## In2GaLaO6 (R-3)
HSE results
unit cell volume (hexagonal axes): 428.7 Å³
number of formula units Z: 3

## CoNi2Zn (P4/mmm)
WC results
unit cell volume: 44.14 Å³
number of atoms in the cell: 4
volume per atom: 11.03 Å³

## GaNi4La (Cmmm)
HSE12s+SOC results
unit cell volume: 174.6 Å³
number of formula units Z: 2
volume per atom: 14.55 Å³

## AZTS (I-42m)
MACE-MPA-0 (machine-learned potential) results
volume of the unit cell (Z = 2): 378.1 Å³

## Ag2LiCl3 (Cmcm)
r²SCAN results
conventional cell volume: 481.9 Å³
number of atoms in the cell: 24
volume per atom: 20.08 Å³

## PtOsLi2 (P-6m2)
r²SCAN results
unit cell volume (4 atoms): 54.24 Å³
volume per atom: 13.56 Å³

## Li3Cl2I (I4/mmm)
r²SCAN results
unit cell volume: 246.1 Å³
number of formula units Z: 2

## K3Ba70(BO3)24P23 (P-3m1)
r²SCAN results
unit-cell volume (Z = 1): 4343 Å³

## Zn5Au2Y (C2/m)
PET-MAD-S 1.6 (machine-learned potential) results
unit cell volume: 282.7 Å³
number of atoms in the cell: 16

## BaAuScTe3 (C2/m)
r²SCAN+rVV10 results
volume of the unit cell (24 atoms): 739.4 Å³
volume per atom: 30.81 Å³

## In2AuTi (P4/mmm)
r²SCAN+SOC results
unit-cell volume: 76.16 Å³
number of formula units Z: 1
volume per atom: 19.04 Å³

## SnCrNaO4 (Pmc2_1)
r²SCAN results
conventional cell volume: 307.4 Å³
number of formula units Z: 4
volume per atom: 10.98 Å³

## ε-tantalum(III) nitride (P-62m)
GGA-PBE results
conventional cell volume: 69.22 Å³
number of atoms in the cell: 6

## TiSiO4 (F-43m)
WC results
unit cell volume (Z = 4): 498.0 Å³

## AlGa2BAs4 (R3m)
PET-OMat-S (machine-learned potential) results
volume of the unit cell (hexagonal axes): 509.4 Å³
number of atoms in the cell: 24

## ordered AgBr0.5I0.5Cl (P1)
rVV10 results
cell volume (12 atoms): 336.5 Å³